wurtzite SnC in P63mc / DFT (PBEsol) / unit cell volume: 63.62 Å³ / number of atoms in the cell: 4
Ag2Li4BiSb in P4/nmm / DFT (PBEsol) / unit cell volume: 283.7 Å³ / number of formula units Z: 2
Al1 N2 Ti1 in Pmmn / MACE-MPA-0 (machine-learned potential) / unit cell volume: 84.54 Å³ / number of formula units Z: 2
Mo1 Ru4 Ti3 in P4/mmm / DFT (PBEsol) / unit cell volume (Z = 1): 113.5 Å³
P1 Sb3 Ti1 in Pm / DFT (r2SCAN) / unit cell volume: 120.4 Å³ / number of formula units Z: 1
Ba3P2O2Te6 in P-3m1 / MACE-MPA-0+D3(BJ) (machine-learned potential) / unit cell volume: 426.0 Å³ / number of atoms in the cell: 13
C1 Hf1 W1 in P3m1 / DFT (PBEsol) / unit cell volume (3 atoms): 41.34 Å³ / volume per atom: 13.78 Å³
Co5 Nb2 Rh1 in I4/mmm / DFT (PBEsol) / unit cell volume: 192.9 Å³ / number of formula units Z: 2 / volume per atom: 12.05 Å³